r²SCAN+rVV10 gives a (111)-oriented Ag3TiSe4 surface [P-43m, no. 215] (top layer Ti, then 3 Se and, on the other side, top layer 3 Ag, then Se) an average surface energy of 0.48 J m⁻² and a mean tensile surface stress τ (in-plane average) of 0.4 N/m.
r²SCAN+rVV10 predicts that a (10-1)-oriented Sn2TeSe6 surface [C2/m, no. 12] (top layer a half layer of Se, then a half layer of Se, Sn, Se and Sn and, on the other side, top layer Se, then a half layer of Se, Te, a half layer of Se and Sn) has an average surface energy of 0.30 J m⁻² and a mean tensile surface stress τ (in-plane average) of 0.2 N/m.
r2SCAN gives a (100)-oriented Y2Mn2B2C surface [C2/m, no. 12] (top layer B, then Mn and, on the other side, top layer Y, then C) an average surface energy of 1.92 J m⁻² and a mean tensile surface stress τ (in-plane average) of 0.2 N/m.
r2SCAN gives a (100)-oriented Mn3InC surface [Pm-3m, no. 221] (top layer Mn2C, then MnIn and, on the other side, top layer MnIn, then Mn2C) an average surface energy of 1.39 J m⁻² and a mean tensile surface stress τ (in-plane average) of 2.3 N/m.
r2SCAN gives the (0001) surface of NiCoAsO6 [P-31c] (ending in 3 O over CoAs and, on the other side, ending in Ni over 3 O) an average surface energy of 1.07 J m⁻² and a mean tensile surface stress τ (in-plane average) of -1.6 N/m.
r2SCAN predicts that a (011)-oriented Ru6AlSi5 surface [Immm, no. 71] (top layer Si, then Ru and Al and, on the other side, top layer Ru, then Si, Ru, Si and Ru) has an average surface energy of 2.49 J m⁻² and a mean tensile surface stress τ (in-plane average) of 1.9 N/m.
r²SCAN+rVV10 gives a (10-11)-oriented CdGaSbSe surface [R3m, no. 160] (top layer Cd, then Sb and, on the other side, top layer Se, then Ga) an average surface energy of 0.75 J m⁻² and a mean tensile surface stress τ (in-plane average) of 0.1 N/m.
r2SCAN predicts that the (001) surface of D022 TaAl3 [I4/mmm] (ending in TaAl over 2 Al and, on the other side, ending in 2 Al over TaAl) has an average surface energy of 2.22 J m⁻² and a mean tensile surface stress τ (in-plane average) of 2.1 N/m.
r2SCAN gives a (100)-oriented Ba2AlSbO6 surface [Fm-3m, no. 225] (top layer AlSbO4, then Ba2O2 and, on the other side, top layer Ba2O2, then AlSbO4) an average surface energy of 1.25 J m⁻², an energy of occupied surface states above the valence band maximum of 0.67 eV, a lowest empty surface level below the bottom of the conduction band of 0.80 eV and a mean tensile surface stress τ (in-plane average) of 2.7 N/m.
r2SCAN gives a (10-1)-oriented AgHgPS4 surface [Pc, no. 7] (top layer a half layer of S, then 2 S and, on the other side, top layer a half layer of S, then S and AgHgP) an average surface energy of 0.40 J m⁻², an energy of occupied surface states above the valence band maximum of 0.83 eV and a mean tensile surface stress τ (in-plane average) of 0.4 N/m.
r2SCAN gives the (010) surface of orthorhombic SrPbO3 [Pnma] (ending in half a plane of O over Pb and, on the other side, ending in half a plane of O over SrO) an average surface energy of 0.97 J m⁻², an energy of occupied surface states above the valence band maximum of 0.97 eV and a mean tensile surface stress τ (in-plane average) of 0.4 N/m.
r2SCAN gives a (001)-oriented Ta11Ru surface [Immm, no. 71] (top layer 3 Ta, then Ta and, on the other side, top layer Ta3Ru, then 3 Ta) an average surface energy of 2.64 J m⁻² and a mean tensile surface stress τ (in-plane average) of 3.2 N/m.
r2SCAN predicts that a (001)-oriented Ca2Cu6P5 surface [I4/mmm, no. 139] (top layer a half layer of P, then 2 Cu, P and Ca and, on the other side, top layer a half layer of P, then Ca) has an average surface energy of 0.99 J m⁻² and a mean tensile surface stress τ (in-plane average) of 1.6 N/m.
r2SCAN gives a (001)-oriented Cu3Al surface [I4/mmm, no. 139] (top layer CuAl, then 2 Cu and, on the other side, top layer 2 Cu, then CuAl) an average surface energy of 1.78 J m⁻² and a mean tensile surface stress τ (in-plane average) of 1.0 N/m.
r2SCAN gives a (10-11)-oriented TaMn2 Laves phase surface (top layer 2 Mn, then Mn and, on the other side, top layer Ta, then TaMn) an average surface energy of 2.65 J m⁻² and a mean tensile surface stress τ (in-plane average) of 0.8 N/m.
r2SCAN predicts that the (010) surface of BiFeOTe2 [P1] (ending in O over 2 Bi and, on the other side, ending in Te over Te and 2 Fe) has an average surface energy of 0.37 J m⁻² and a mean tensile surface stress τ (in-plane average) of 0.5 N/m.